{"formula": "Ag5 Br1 Cl5", "sg": "C2/m", "xc": "r²SCAN", "electronic DOS at the Fermi energy [per eV per atom]": 0.37}